First-principles data

We ran r2SCAN+U on Mg3Mn2O5 (R-3m) and found that its shear modulus is 101 GPa and its Young's modulus is 250 GPa.

We ran DFT (r2SCAN) on scandium(III) selenide (Sc$_2$Se$_3$) (R$\bar{3}$c) and found that its shear modulus is 33.3 GPa, its Young's modulus is 86.6 GPa, its Poisson ratio is 0.30, its density is 4.47 g/cm³, its hydrostatic bulk modulus is 71.8 GPa and its universal anisotropy index is 0.22. Experiment gives Sc2Se3 (Sc2S3 type, orthorhombic, Fddd) a density of 4.55 g/cm³ (298 K).

We ran DFT (r2SCAN) on AlCu$_2$Zr (P6$_3$/mmc) and found that its shear modulus is 76.1 GPa, its Young's modulus is 193 GPa, its Poisson ratio is 0.27, its density is 6.67 g/cm³, its hydrostatic bulk modulus is 139 GPa and its universal anisotropy index is 0.01.

We ran r2SCAN+U on lithium hexafluorovanadate(III) (Li$_3$VF$_6$) (Pna2$_1$) and found that its shear modulus is 29 GPa and its Young's modulus is 74 GPa.

When tellurium (Te) (R$\bar{3}$m) is calculated with r2SCAN+rVV10, the shear modulus is 12.7 GPa, the Young's modulus is 32.5 GPa, the Poisson ratio is 0.28, the density is 6.20 g/cm³, the hydrostatic bulk modulus is 23.2 GPa and the universal anisotropy index is 1.2. Measurements on Te (P3121) find a Young's modulus of 41 GPa and a bulk modulus of 23 GPa (298 K). Measurements on Te (hexagonal, P3121) find a Poisson's ratio of 0.33. Measurements on Te (hexagonal-rhombohedral, P3121) find a density of 6.24 g/cm³ (293 K). Measurements on Te (trigonal, P3121) find a shear modulus of 16 GPa.

We ran r2SCAN+rVV10 on C$_{16}$H$_4$F$_{10}$N$_4$ (P$\bar{1}$) and found that its shear modulus is 8.2 GPa, its Young's modulus is 21.0 GPa, its Poisson ratio is 0.28, its density is 2.10 g/cm³, its hydrostatic bulk modulus is 15.6 GPa and its universal anisotropy index is 3.2.

When CrFeP (Pnma) is calculated with DFT (r2SCAN), the shear modulus is 145 GPa and the Young's modulus is 344 GPa.

We ran DFT (r2SCAN) on BiTi$_7$ (I4/mmm) and found that its shear modulus is 39.7 GPa, its Young's modulus is 106 GPa, its Poisson ratio is 0.33, its density is 6.18 g/cm³, its hydrostatic bulk modulus is 107 GPa and its universal anisotropy index is 6.5.